{"compound": "YAu4Zn2Al", "space_group": "R-3m", "method": "r2SCAN", "absorption cross section per particle volume (C_abs/V) for a small sphere immersed in water, 400 to 700 nm [μm²/μm³]": 17, "absorption cross section per particle volume (C_abs/V) for a small sphere immersed in water, 700 to 1350 nm [μm²/μm³]": 2.9}
{"compound": "ordered Ta0.5Nb1.5Ni", "space_group": "Fmm2", "method": "r2SCAN", "absorption cross section per particle volume (C_abs/V) for a small sphere immersed in water, 400 to 700 nm [μm²/μm³]": 12, "absorption cross section per particle volume (C_abs/V) for a small sphere immersed in water, 700 to 1350 nm [μm²/μm³]": 3.5}
{"compound": "Fe2IrPt", "space_group": "I4/mmm", "method": "r2SCAN", "absorption cross section per particle volume (C_abs/V) for a small sphere immersed in water, 400 to 700 nm [μm²/μm³]": 7.5, "absorption cross section per particle volume (C_abs/V) for a small sphere immersed in water, 700 to 1350 nm [μm²/μm³]": 2.8}
{"compound": "ordered Zr0.5Ti0.5NiCuAl", "space_group": "P-4m2", "method": "r2SCAN", "absorption cross section per particle volume (C_abs/V) for a small sphere immersed in water, 400 to 700 nm [μm²/μm³]": 13, "absorption cross section per particle volume (C_abs/V) for a small sphere immersed in water, 700 to 1350 nm [μm²/μm³]": 6.3}
{"compound": "PdPt15Zn4", "space_group": "P4/mmm", "method": "r2SCAN", "absorption cross section per particle volume (C_abs/V) for a small sphere immersed in water, 400 to 700 nm [μm²/μm³]": 14, "absorption cross section per particle volume (C_abs/V) for a small sphere immersed in water, 700 to 1350 nm [μm²/μm³]": 2.9}
{"compound": "InSe", "space_group": "Pmmn", "method": "r²SCAN+rVV10", "absorption cross section per particle volume (C_abs/V) for a small sphere immersed in water, 400 to 700 nm [μm²/μm³]": 9.5, "absorption cross section per particle volume (C_abs/V) for a small sphere immersed in water, 700 to 1350 nm [μm²/μm³]": 4.3}
{"compound": "Cu2MgTe3", "space_group": "P21/m", "method": "r²SCAN+rVV10", "absorption cross section per particle volume (C_abs/V) for a small sphere immersed in water, 400 to 700 nm [μm²/μm³]": 15, "absorption cross section per particle volume (C_abs/V) for a small sphere immersed in water, 700 to 1350 nm [μm²/μm³]": 1.4}
{"compound": "Ru2TiSi", "space_group": "P4/mmm", "method": "r2SCAN", "absorption cross section per particle volume (C_abs/V) for a small sphere immersed in water, 400 to 700 nm [μm²/μm³]": 6.2, "absorption cross section per particle volume (C_abs/V) for a small sphere immersed in water, 700 to 1350 nm [μm²/μm³]": 1.9}
{"compound": "ScZnSb2", "space_group": "Cm", "method": "r2SCAN", "absorption cross section per particle volume (C_abs/V) for a small sphere immersed in water, 400 to 700 nm [μm²/μm³]": 14, "absorption cross section per particle volume (C_abs/V) for a small sphere immersed in water, 700 to 1350 nm [μm²/μm³]": 4.4}
{"compound": "CaYRh2In4", "space_group": "Amm2", "method": "r2SCAN", "absorption cross section per particle volume (C_abs/V) for a small sphere immersed in water, 400 to 700 nm [μm²/μm³]": 18, "absorption cross section per particle volume (C_abs/V) for a small sphere immersed in water, 700 to 1350 nm [μm²/μm³]": 6.4}
{"compound": "EuRh6Si4", "space_group": "P-6m2", "method": "r2SCAN", "absorption cross section per particle volume (C_abs/V) for a small sphere immersed in water, 400 to 700 nm [μm²/μm³]": 15, "absorption cross section per particle volume (C_abs/V) for a small sphere immersed in water, 700 to 1350 nm [μm²/μm³]": 4.6}
{"compound": "AcPaNi2Si2", "space_group": "P-3m1", "method": "r2SCAN", "absorption cross section per particle volume (C_abs/V) for a small sphere immersed in water, 400 to 700 nm [μm²/μm³]": 16, "absorption cross section per particle volume (C_abs/V) for a small sphere immersed in water, 700 to 1350 nm [μm²/μm³]": 5.0}